Crystal	Symmetry	Method	Remark	Bulk modulus [GPa]
AuNiS<sub>2</sub>	P2/c, No. 13	PBEsol	-	110
BaAl<sub>2</sub>ZrO<sub>6</sub>	C2/c, No. 15	r2SCAN	-	131
Cr<sub>2</sub>Pd<sub>3</sub>Pt<sub>5</sub>	Pm, No. 6	PET-OMat-S (machine-learned potential)	not the ground state	148
Zn<sub>2</sub>Si<sub>2</sub>P<sub>3</sub>Sb	C2, No. 5	SevenNet-0 (machine-learned potential)	-	68
PrAgSn	P63mc	r2SCAN	-	71
GaBrI<sub>2</sub>	Cm, No. 8	PET-OMAD-S+D3(BJ) (machine-learned potential)	-	14
CuCo<sub>5</sub>Te<sub>8</sub>	F-43m, No. 216	r2SCAN	-	73
SrCaPb<sub>2</sub>O<sub>6</sub>	Pmc2<sub>1</sub>, No. 26	HSE06	-	132
La<sub>5</sub>InSe<sub>8</sub>	I-4, No. 82	r2SCAN+rVV10	-	62
HoNiP	P6<sub>3</sub>/mmc, No. 194	r2SCAN	-	137
KZr<sub>3</sub>P<sub>2</sub>S<sub>2</sub>	R-3m, No. 166	r2SCAN	-	86
Cd<sub>2</sub>HgSe<sub>2</sub>Te	Cm, No. 8	Stillinger-Weber (force field)	-	49
Ra2AuP	Fm-3m	r2SCAN+rVV10	-	40
Sc6AlTe2	P-62m	r2SCAN	-	72
Dy<sub>3</sub>SbO<sub>3</sub>	C2/m, No. 12	r2SCAN	-	110
Ni5SiS2	I4/mmm	r2SCAN+rVV10	-	69